Calculated properties

[HSE06+D3(BJ)] ZrSn2S6 (R-3): unit cell volume (hexagonal axes) = 592.0 Å³, number of atoms in the cell = 27
[DFT (r2SCAN)] BaSr2ZnSi2O8 (P-3m1): cell volume (14 atoms) = 184.6 Å³
[SevenNet-l3i5 (machine-learned potential)] BaAg₂Ga₃ (P6/mmm): cell volume V (6 atoms) = 135.3 Å³, volume per atom = 22.55 Å³
[DFT-PBE] Cs₃TeI (Pnma): cell volume V = 1200 Å³, number of atoms in the cell = 20
[DFT-PBEsol] SrAu₃ (R3̄m): unit cell volume (hexagonal axes, Z = 3) = 281.0 Å³
[r2SCAN+rVV10] Pb₂Ti₃O₈ (C2/m): volume of the conventional unit cell (26 atoms) = 354.0 Å³
[PET-OMat-S (machine-learned potential)] Cu₄Ge₂S₂Te₃Se (P1): cell volume V = 282.6 Å³, number of formula units Z = 1, volume per atom = 23.55 Å³
[DFT (r2SCAN)] BaAgB₉O₁₅ (R3c): volume of the unit cell (hexagonal axes, 156 atoms) = 1909 Å³